Computed values

At the r2SCAN+rVV10 level, Tl6BrCl5 (space group C2/m) shows a number of 6s electrons per thallium atom in filled states of 1.9, a Tl 6s-band center vs. VBM (occupied states) of -3.69 eV, a number of 6p electrons per thallium atom in filled states of 0.8, a number of 4p electrons per bromine atom in filled states of 5.3, a Br 4p-band center vs. VBM (occupied states) of -1.96 eV and a number of 3p electrons per chlorine atom in filled states of 5.4.

According to DFT (r2SCAN), cubic Cs₃N₄H₁₂F₃ (space group I4̄3d) has a number of 2p electrons per fluorine atom in filled states of 5.8 and a F 2p-band center vs. VBM (occupied states) of -1.27 eV.

According to r2SCAN+rVV10, C14H10O8 (space group C2/c) has a number of 2p electrons per carbon atom in filled states of 2.4, a C 2p-band center vs. VBM (occupied states) of -5.56 eV, a number of 1s electrons per hydrogen atom in filled states of 0.5, a H 1s-band center vs. VBM (occupied states) of -5.73 eV, a number of 2p electrons per oxygen atom in filled states of 4.5 and an O 2p-band center vs. VBM (occupied states) of -4.73 eV.

According to r2SCAN+rVV10, tetragonal uranium bismuth antimonide UBiSb (space group P4/nmm) has a number of 5s electrons per antimony atom in filled states of 1.5, an antimony 5s band centre (filled states only, Fermi level at zero) of -8.87 eV, a number of 5p electrons per antimony atom in filled states of 3.4 and an antimony 5p band centre (filled states only, Fermi level at zero) of -2.09 eV.

At the DFT (r2SCAN) level, orthorhombic barium bismuth vanadium oxide Ba₂BiVO₆ (space group Cmc2₁) shows a number of 3d electrons per vanadium atom in filled states of 3.0, a V 3d-band center vs. VBM (occupied states) of -3.43 eV, a number of 2p electrons per oxygen atom in filled states of 5.0 and an O 2p-band center vs. VBM (occupied states) of -2.21 eV.

According to r2SCAN+rVV10, orthorhombic YBa₂GeSe₅ (space group Cmc2₁) has a number of 5p electrons per barium atom in filled states of 6.0, a barium 5p band centre (filled states only, Fermi level at zero) of -13.59 eV, a number of 4d electrons per yttrium atom in filled states of 1.7, a number of 4s electrons per germanium atom in filled states of 1.5, a germanium 4s band centre (filled states only, Fermi level at zero) of -8.97 eV and a number of 4p electrons per germanium atom in filled states of 2.2.

At the DFT (r2SCAN) level, MoN2 (space group P63/mmc) shows a number of 4d electrons per molybdenum atom in filled states of 4.3, a Mo 4d-band center vs. VBM (occupied states) of -3.53 eV, a number of 2p electrons per nitrogen atom in filled states of 3.5 and a N 2p-band center vs. VBM (occupied states) of -5.64 eV.

At the r2SCAN+rVV10 level, monoclinic UTl₂O₂F₄ (space group C2/m) shows a number of 5f electrons per uranium atom in filled states of 2.6, a U 5f-band center vs. VBM (occupied states) of -1.99 eV, a number of 2p electrons per oxygen atom in filled states of 4.4, an O 2p-band center vs. VBM (occupied states) of -2.28 eV, a number of 2p electrons per fluorine atom in filled states of 5.5 and a F 2p-band center vs. VBM (occupied states) of -2.99 eV.

According to DFT (r2SCAN), orthorhombic cerium americium sulfide CeAmS₃ (space group Pnma) has a number of 5d electrons per cerium atom in filled states of 1.8, a number of 4f electrons per cerium atom in filled states of 1.2, a cerium 4f band centre (filled states only, Fermi level at zero) of -0.49 eV, a number of 6d electrons per americium atom in filled states of 1.9, a number of 5f electrons per americium atom in filled states of 6.4 and an americium 5f band centre (filled states only, Fermi level at zero) of -0.84 eV.

At the DFT (r2SCAN) level, orthorhombic samarium platinum germanide Sm₂Pt₃Ge₅ (space group Ibam) shows a number of 5d electrons per samarium atom in filled states of 2.2, a samarium 5d band centre (filled states only, Fermi level at zero) of -3.15 eV, a number of 5d electrons per platinum atom in filled states of 8.9, a platinum 5d band centre (filled states only, Fermi level at zero) of -4.49 eV, a number of 4s electrons per germanium atom in filled states of 1.4 and a germanium 4s band centre (filled states only, Fermi level at zero) of -9.46 eV.

According to r2SCAN+U, monoclinic strontium iron neptunium oxide SrFeNpO₅ (space group C2/c) has a number of 3d electrons per iron atom in filled states of 6.1, a Fe 3d-band center vs. VBM (occupied states) of -3.71 eV, a number of 6d electrons per neptunium atom in filled states of 1.7, a Np 6d-band center vs. VBM (occupied states) of -4.85 eV, a number of 5f electrons per neptunium atom in filled states of 3.6 and a Np 5f-band center vs. VBM (occupied states) of -2.87 eV.

According to DFT (r2SCAN), α-AuTi has a number of 3d electrons per titanium atom in filled states of 2.9, a titanium 3d band centre (filled states only, Fermi level at zero) of -1.57 eV, a number of 5d electrons per gold atom in filled states of 9.6 and a gold 5d band centre (filled states only, Fermi level at zero) of -5.19 eV.